PET-OMAD-S (machine-learned potential) gives Cs2TiCl6 (Fm-3m) a volume of the conventional unit cell (Z = 4) of 1057 Å³.
SevenNet-l3i5 (machine-learned potential) predicts that tetragonal ruthenium sesquisilicide (P-4c2, #116) has a volume of the conventional unit cell (Z = 4) of 280.3 Å³.